| crystal | symmetry | functional | isochoric heat capacity (50 K) [J/(mol K)] | isochoric heat capacity (100 K) [J/(mol K)] | isochoric heat capacity (200 K) [J/(mol K)] | isochoric heat capacity (298 K) [J/(mol K)] | isochoric heat capacity (600 K) [J/(mol K)] | isochoric heat capacity (1000 K) [J/(mol K)] |
|---|---|---|---|---|---|---|---|---|
| La5V2O12 | C2 | r2SCAN+U | 66 | 173 | 315 | 384 | 446 | 464 |